Simulation summary

r2SCAN+U run on monoclinic KPuO(AsO₄) (space group C2/c, no. 15) finished: mean Bader basin volume (K) = 19.6 Å³, mean Bader basin volume (Pu) = 16.7 Å³, mean Bader basin volume (As) = 8.0 Å³, mean Bader basin volume (O) = 17.2 Å³
r2SCAN run on Sc2NiPtBi2 (space group Pm) finished: mean Bader basin volume (Sc) = 11.9 Å³, mean Bader basin volume (Ni) = 18.2 Å³, mean Bader basin volume (Pt) = 27.0 Å³, mean Bader basin volume (Bi) = 29.8 Å³